First-principles data

r²SCAN+rVV10 gives In3Te2S2 (C2/m, #12) a magnetic moment of 0.00 μB per formula unit. vdW-DF-cx predicts that Mn4SeTe3 (P4mm) (remark: not the ground state) has a magnetic moment of 6.06 μB per formula unit. r2SCAN gives Ba2LuPaO6 (Fm-3m) a magnetic moment of 0.00 μB per formula unit. r2SCAN gives NbCoRuZn (F-43m) a magnetic moment of 0.00 μB per formula unit. PBE gives GdPd4Tl3 (Im-3m, #229) a magnetic moment of 7.1 μB per formula unit. r²SCAN+U gives Y12Cu11WO28 (P1, #1) (remark: the magnetic order is undecided) a magnetic moment of 1.00 μB per formula unit. revTPSS predicts that ZrCuSiAs (P4/nmm, #129) has a magnetic moment of 0.00 μB per formula unit. r2SCAN predicts that Fe3Pb2 (R-3m) has a magnetic moment of 7.81 μB per formula unit.